Crystal & Space group & Method & Remark & Result \\
\hline
Y3Co4Ge2Si2 & #139 & r2SCAN & - & cell volume 365.2 Å³; number of atoms in the cell 22; volume per atom 16.60 Å³ \\
ScLuAl2O6 & P-3m1 & MACE-MPA-0 (machine-learned potential) & - & conventional cell volume 109.7 Å³; number of formula units Z 1 \\
Ge4Si5C5 & #8 & GFN1-xTB (tight binding) & doubtful: it relaxed to a cell whose proportions differ from the given one's by over 8% & volume of the conventional unit cell 411.3 Å³; number of formula units Z 2 \\
α-antimony telluride & - & PET-OMat-S+D3(BJ) (machine-learned potential) & - & cell volume (hexagonal axes, Z = 3) 479.5 Å³; volume per atom 31.97 Å³ \\
discandium carbide & #63 & r2SCAN & - & unit cell volume 218.3 Å³; number of atoms in the cell 12 \\
As3PO4F4 & #1 & HSE06+D3(BJ) & - & conventional cell volume (Z = 1) 197.6 Å³ \\
lithium gallium selenide & #115 & PET-MAD-S 1.6+D3(BJ) (machine-learned potential) & - & unit cell volume (4 atoms) 90.38 Å³ \\
zinc-blende SiGe & F-43m & MACE-MPA-0 (machine-learned potential) & - & cell volume 173.6 Å³; number of formula units Z 4 \\